| Formula | Symmetry | Method | Remark | Result | observed |
|---|---|---|---|---|---|
| Ba$_{4}$In$_{6}$O$_{13}$ | Iba2 | r2SCAN shifted to the HSE06 gap | - | refractive index in the long-wavelength limit 2.02; ε$_{inf}$ 4.06; refractive index at 589 nm 2.10; Δn(λ → ∞) 0.056; 589 nm birefringence 0.065; energy at which direct absorption first reaches 1 per micrometre 2.73 eV | - |
| MoCuO$_{4}$ | Cmmm | DFT (LDA) | doubtful: it includes the strain energy of another functional's geometry | ΔH$_{f}$ -1.82 eV/atom | MoCuO4 (P-1): formation enthalpy -225 kcal/mol (298 K) |
| InAlP (In content 75%)/InGaAs (In content 6.25%) on GaAs(001) | - | HSE06 + SOC | - | band offset CBM(second layer) − CBM(first layer) -0.278 eV; band offset VBM(first layer) − VBM(second layer) -0.533 eV; calculated band gap of the first layer 2.002 eV; calculated band gap of the second layer 1.191 eV | - |
| V$_{6}$CoRu$_{5}$ | Immm | r2SCAN + SOC | - | magneto-crystalline anisotropy energy density K$_{MCA}$ 0.028 MJ/m³; magnetocrystalline anisotropy energy 0.0040 meV per magnetic atom; magnetic hardness parameter 0.43; BH_max limit 35 kJ/m³; spin magnetisation 0.43 T | - |